{"compound": "KBH4", "space_group": "P42/nmc", "system": "Ba(K) center, Δμ from equilibrium with the host's decomposition products", "method": "r2SCAN with HSE06 band edges", "formation energy (E_F = E_g/2) [eV]": 0.06}
{"compound": "KLaS2 (potassium lanthanum sulfide)", "space_group": "R-3m", "system": "V(S) center, optimal growth conditions for forming the defect", "method": "r2SCAN+rVV10 with HSE06 band edges", "remark": "further charges may be stable", "formation energy (E_F = E_g/2) [eV]": -0.31}
{"compound": "Ag2CdSiS4", "space_group": "Pmn21", "system": "Li(Cd) center, optimal growth conditions for forming the defect", "method": "r2SCAN with HSE06 band edges", "remark": "further charges may be stable", "formation energy (E_F = E_g/2) [eV]": -0.25}
{"compound": "CsDyS4 (cesium dysprosium sulfide)", "space_group": "P4/nbm", "system": "O(S) center, optimal growth conditions for forming the defect", "method": "r2SCAN+rVV10 with HSE06 band edges", "remark": "further charges may be stable", "formation energy (E_F = E_g/2) [eV]": 1.67}
{"compound": "ZnAl2Te4", "space_group": "I-4", "system": "F on Te's site, in the growth that favours it most", "method": "r2SCAN+rVV10 with HSE06 band edges", "formation energy (E_F = E_g/2) [eV]": 2.02}
{"compound": "4H-SiC", "space_group": "P63mc", "system": "P on C's site, site 2a at 0 0 0.19, in the growth that favours it most", "method": "r2SCAN with HSE06 band edges", "remark": "further charges may be stable", "formation energy (E_F = E_g/2) [eV]": 1.52}
{"compound": "Mg2SnSiAs4", "space_group": "I-4", "system": "V(Mg) center, 2c site (0, 0.5, 0.25), most favorable growth conditions for this defect", "method": "r2SCAN+rVV10 with HSE06 band edges", "remark": "further charges may be stable", "formation energy (E_F = E_g/2) [eV]": 1.64}
{"compound": "CuGa2AsS2", "space_group": "I-4m2", "system": "F(S) center, optimal growth conditions for forming the defect", "method": "r2SCAN with HSE06 band edges", "remark": "further charges may be stable", "formation energy (E_F = E_g/2) [eV]": 1.52}
{"compound": "ZnRh2Se4 (zinc rhodium selenide)", "space_group": "Fd-3m", "system": "Tm(Zn) center, optimal growth conditions for forming the defect", "method": "r2SCAN with HSE06 band edges", "remark": "further charges may be stable", "formation energy (E_F = E_g/2) [eV]": 1.67}
{"compound": "W3Se4S2", "space_group": "P-6m2", "system": "Re(W) center, 2h (1/3, 2/3, z) site with z = 0.32, growth conditions minimizing the defect formation energy", "method": "r2SCAN+rVV10 with HSE06 band edges", "remark": "The perfect crystal gains by a distortion that a defect or a carrier set off in another calculation, so it is probably unstable at 0 K, and these numbers are for the undistorted form", "formation energy (E_F = E_g/2) [eV]": 0.34}
{"compound": "Lu2Si2O7", "space_group": "C2/m", "system": "N on O's site, site 2c at 0 0 0.5, in the growth that favours it most", "method": "r2SCAN with HSE06 band edges", "formation energy (E_F = E_g/2) [eV]": 1.82}
{"compound": "rutile ZnF2", "space_group": "P42/mnm", "system": "Mg on Zn's site, in the growth that favours it most", "method": "r2SCAN with HSE06 band edges", "remark": "Its formation energy is below zero at every Fermi level, so either the crystal takes up this defect in bulk, or a competing phase that would limit it isn't listed", "formation energy (E_F = E_g/2) [eV]": -0.11}
{"compound": "Pb2ZrTiO6 (lead zirconium titanium oxide)", "space_group": "I4mm", "system": "V(Ti) center, optimal growth conditions for forming the defect", "method": "r2SCAN with HSE06 band edges", "formation energy (E_F = E_g/2) [eV]": 1.18}
{"compound": "AgIn3P2Se2", "space_group": "P-4m2", "system": "In(Ag) center, optimal growth conditions for forming the defect", "method": "r2SCAN+rVV10 with HSE06 band edges", "remark": "further charges may be stable", "formation energy (E_F = E_g/2) [eV]": 0.05}
{"compound": "kyawthuite (BiSbO4)", "system": "H(i) center, optimal growth conditions for forming the defect", "method": "r2SCAN with HSE06 band edges", "formation energy (E_F = E_g/2) [eV]": -0.03}
{"compound": "AlSb", "space_group": "F-43m", "system": "Sn on Sb's site, in the growth that favours it most", "method": "r2SCAN+rVV10 with HSE06 band edges", "remark": "further charges may be stable", "formation energy (E_F = E_g/2) [eV]": 0.44}
{"compound": "Zn2SnSe4", "space_group": "I-4", "system": "Zn on Sn's site, in the growth that favours it most", "method": "r2SCAN+rVV10 with HSE06 band edges", "remark": "further charges may be stable", "formation energy (E_F = E_g/2) [eV]": 1.38}
{"compound": "Ba2InGaO5", "space_group": "Imma", "system": "Si on Ga's site, in the growth that favours it most", "method": "r2SCAN with HSE06 band edges", "formation energy (E_F = E_g/2) [eV]": 0.01}
{"compound": "ZrNiSn half-Heusler", "system": "As(Sn) center, optimal growth conditions for forming the defect", "method": "r2SCAN with HSE06 band edges", "remark": "further charges may be stable", "formation energy (E_F = E_g/2) [eV]": -0.06}
{"compound": "CsLiHgTe2 (cesium lithium mercury telluride)", "space_group": "I-4m2", "system": "Fe(Li) center, optimal growth conditions for forming the defect", "method": "r2SCAN+rVV10 with HSE06 band edges", "remark": "further charges may be stable", "formation energy (E_F = E_g/2) [eV]": 0.52}
{"compound": "BaSb2O6", "space_group": "P-31m", "system": "N(O) center, optimal growth conditions for forming the defect", "method": "r2SCAN with HSE06 band edges", "formation energy (E_F = E_g/2) [eV]": 3.40}
{"compound": "RbNa2BO3", "space_group": "Pmmn", "system": "Si(B) center, optimal growth conditions for forming the defect", "method": "r2SCAN with HSE06 band edges", "formation energy (E_F = E_g/2) [eV]": 1.82}
{"compound": "orthorhombic Ru2Si3", "system": "C(Si) center, Wyckoff 8d, x = 0.13, y = 0.4, z = 0.4, optimal growth conditions for forming this defect", "method": "r2SCAN with HSE06 band edges", "formation energy (E_F = E_g/2) [eV]": 3.35}
{"compound": "ZnAlON", "space_group": "Pmc21", "system": "S(N) center, Δμ from equilibrium with the host's decomposition products", "method": "r2SCAN with HSE06 band edges", "formation energy (E_F = E_g/2) [eV]": 2.14}
{"compound": "alpha-MoO3", "system": "Sb(Mo) center, Δμ from equilibrium with the host's decomposition products", "method": "r2SCAN+rVV10 with HSE06 band edges", "formation energy (E_F = E_g/2) [eV]": 2.39}
{"compound": "Ta3SBr7", "space_group": "Cm", "system": "F(Br) center, 4b lattice site, (x, y, z) = (0.18, 0.25, 0.27), growth limit where this defect forms most easily", "method": "r2SCAN+rVV10 with HSE06 band edges", "formation energy (E_F = E_g/2) [eV]": 0.54}
{"compound": "alpha-SnS", "system": "Sn(S) center, optimal growth conditions for forming the defect", "method": "r2SCAN+rVV10 with HSE06 band edges", "remark": "further charges may be stable", "formation energy (E_F = E_g/2) [eV]": 1.52}
{"compound": "Zn3In2Se6 (zinc indium selenide)", "space_group": "R3", "system": "Mg(In) center, lattice site 3a (0 0 0.16), growth environment most favourable for its incorporation", "method": "r2SCAN+rVV10 with HSE06 band edges", "remark": "further charges may be stable", "formation energy (E_F = E_g/2) [eV]": 0.42}
{"compound": "K3Al2As3 (potassium aluminum arsenide)", "space_group": "P21/m", "system": "Al(i) center, optimal growth conditions for forming the defect", "method": "r2SCAN+rVV10 with HSE06 band edges", "formation energy (E_F = E_g/2) [eV]": 2.70}
{"compound": "HgCdSeS", "space_group": "R3m", "system": "Pm(Hg) center, optimal growth conditions for forming the defect", "method": "r2SCAN+rVV10 with HSE06 band edges", "formation energy (E_F = E_g/2) [eV]": 1.11}
{"compound": "Nb2Ir2GaSb (niobium iridium gallium antimonide)", "space_group": "I-42d", "system": "As(Sb) center, optimal growth conditions for forming the defect", "method": "r2SCAN with HSE06 band edges", "formation energy (E_F = E_g/2) [eV]": 0.12}
{"compound": "CaPt3O6 (calcium platinum oxide)", "space_group": "Cmmm", "system": "F(O) center, Wyckoff site 4j, x = 0, y = 0.16, z = 0.5, optimal growth conditions for forming the defect", "method": "r2SCAN with HSE06 band edges", "remark": "further charges may be stable", "formation energy (E_F = E_g/2) [eV]": 2.10}